Simulation summary

DFT-PBEsol gives HfNH (F-43m) a bulk modulus K of 219 GPa. r2SCAN + spin-orbit coupling gives electron transport in scheelite-type GeO4Th a peak relaxation-time-normalized power factor at 300 K of 12 ×10¹⁰ W/(m K² s), a peak relaxation-time-normalized power factor at 600 K of 22 ×10¹⁰ W/(m K² s) and a peak relaxation-time-normalized power factor at 900 K of 29 ×10¹⁰ W/(m K² s). r2SCAN shifted to the HSE06 gap gives Cs2NbF6 (Cmcm) a calculated absorption onset energy minus bandgap of 5.03 eV, an optical absorption edge at 10 μm⁻¹ (direct transitions only) of 8.15 eV, an optical absorption coefficient for vertical transitions at a wavelength of 589 nm of 0.00 per μm and an ideal solar cell efficiency for a 0.5 μm thick absorber with direct absorption only of 0.7 %. r2SCAN+rVV10 with HSE06 band edges predicts that R-3m TlBiTe2(10-14) on F-43m BeTe(110) has a band offset CBM(film) − CBM(substrate) of -1.82 eV. r2SCAN+U predicts that F2OV (Cc, No. 9) has a splitting between the top valence band and the next same-spin band of 0.00 eV. r2SCAN+rVV10 gives C3H8NNaO6S (P21/c, No. 14) a m*_DOS (electrons) of 16 m_0, a conduction band effective density of states N_c at 300 K of 1.6e+21 cm⁻³, an energy separation to the next conduction band of 0.00 eV, a hole effective mass m_h* of 2.3 m_0, a hole density-of-states effective mass of 5.8 m_0 and a 300 K effective density of valence-band states N_V of 3.5e+20 cm⁻³. DFT-r2SCAN gives Al3BrGe3Na4O12 (P-43n, No. 218) an electric field gradient V_zz at Na of 0.182 ×10²¹ V/m², an asymmetry parameter η of the Na EFG tensor of 0.00, an absolute value of eQV_zz/h at the sodium nucleus of 0.458 MHz, a highest-frequency Na NQR line of 0.229 MHz, an electric field gradient V_zz at Al of -0.043 ×10²¹ V/m² and an asymmetry parameter η of the Al EFG tensor of 0.00. DFT-r2SCAN gives the barium lanthanum tantalum oxide Ba4LaTa10O30 (Imm2, No. 44) a Ta 5d electron count per atom (filled states) of 2.3, an occupied Ta 5d band center relative to the Fermi level of -6.96 eV, an O 2p electron count per atom (filled states) of 4.9 and an occupied O 2p band center relative to the Fermi level of -5.65 eV. DFT-r2SCAN predicts that a (001) slab of Rh-Pt-In compound RhPtIn4 (P4/mmm, No. 123) (outermost layer a half-occupied layer of Pt, subsurface 2 In) has an E_surf of 1.21 J/m2. r2SCAN+U predicts that NiSnF4 (P-1) has a mass-specific isochoric heat capacity at 298 K of 0.519 kJ/(kg K). DFT-r2SCAN gives PrPd3S4 (Pm-3n) a ħω_p of 2.30 eV, an rms band velocity at the Fermi level of 2.80 ×10⁵ m/s and a ρ_0λ product of 29.9 ×10⁻¹⁶ Ω m². r2SCAN+D3(BJ) gives P2S2Se (R-3m, No. 166) an electron effective mass of 0.16 m_0. DFT-HSE06 gives Si vacancy in Ag4SiO4 (P42/n) (remark: further charges may be stable) a transition level ε(+2/+1) measured from the VBM of 0.03 eV, a transition level ε(+2/+1) measured down from the CBM of 1.82 eV, a transition level ε(-2/-3) measured from the VBM of 1.55 eV and a transition level ε(-2/-3) measured down from the CBM of 0.30 eV. DFT-r2SCAN gives Rh4PdGa3 (P4/mmm) a ħω_p of 3.80 eV, an rms band velocity at the Fermi level of 3.51 ×10⁵ m/s, a ρ_0λ product of 14.5 ×10⁻¹⁶ Ω m², a minimum plasma frequency of 3.63 eV, a ħω_p (max) of 3.88 eV and a product of resistivity and electron mean free path along the most favourable axis of 13.6 ×10⁻¹⁶ Ω m². r2SCAN+rVV10 gives Pm-3m RuAl(100) grown on P-3m1 Ba5Nb4O15(0001) (remark: this method failed a lab check: work of separation) a W_sep of 1.25 J/m2. DFT-r2SCAN gives the silver vanadium sulfide Ag3V4S8 (Cm, No. 8) a distance to the convex hull of 7 meV/atom, an E_coh per atom of 4.26 eV/atom and a mass per unit volume of 4.65 g/cm3. DFT-r2SCAN predicts that 413 MAX phase AlN3Ti4 has an rms group velocity of electrons at the Fermi energy of 2.99 10⁵ m/s, an a-axis plasma frequency of 1.66 eV, a plasma frequency ω_p along b of 1.66 eV and a c-axis plasma frequency of 1.79 eV. DFT-HSE06 gives the Ir-Ga-Al compound Ir3Ga2Al (P4/mmm, No. 123) a softest optical mode frequency at q = 0 (negative if unstable) of 73.02 cm^-1. r2SCAN+rVV10 shifted to the HSE06 gap gives C22H16Cl4CuS18 (P-1) a refractive index at 589 nm nearly normal to the ab plane of 1.42, a refractive index at 589 nm in a direction 35° from the b axis of 1.82 and a RI at 589 nm (vibration direction 14° from a) of 2.68. DFT-r2SCAN gives a self-trapped electron in BaPdTeO6 (P312) an E_ST of 0.69 eV, an energy level below the conduction band minimum of 1.67 eV, a lattice distortion energy of 0.98 eV and a barrier height for site-to-site hopping of 0.31 eV. r2SCAN+rVV10 with HSE06 band edges gives N vacancy in C2H4CdN8O2 (P-1) (site 2i at 0.24 0.89 1.0, in equilibrium with the phases into which the crystal would decompose) a defect formation energy of the +1 charge state for E_F at the valence band edge of 2.20 eV, a defect formation energy of the 0 charge state for E_F at the valence band edge of 3.02 eV and a defect formation energy of the -1 charge state for E_F at the valence band edge of 6.03 eV. DFT-r2SCAN gives the Ga-Al compound Ga2Al (Cmmm, No. 65) a ħω_p of 11.51 eV, an rms band velocity at the Fermi level of 15.4 ×10⁵ m/s, a ρ_0λ product of 6.01 ×10⁻¹⁶ Ω m², a minimum plasma frequency of 11.32 eV, a ħω_p (max) of 11.68 eV and a product of resistivity and electron mean free path along the most favourable axis of 5.85 ×10⁻¹⁶ Ω m². DFT-r2SCAN predicts that Bi2ClNdO4 (P4/mmm, No. 123) (evaluated at temperature T = 600 K) has a κ_L of 2.7 W m⁻¹ K⁻¹, an isotopically pure κ_ph of 2.7 W m⁻¹ K⁻¹, a κ_ph with boundary scattering for 100 nm grains of 2.4 W m⁻¹ K⁻¹, a lattice thermal diffusivity of 1.2 mm²/s, an isochoric heat capacity per unit volume of 2.27 MJ/(m³ K) and a specific-heat-weighted anharmonic phonon linewidth in percent of frequency of 7.5. DFT-r2SCAN gives the Hf-Ni-Zn-Al compound HfNi2ZnAl4 (I4/mmm, No. 139) a bulk resistivity times mean free path along the axis where the product is largest of 22.5 ×10⁻¹⁶ Ω m².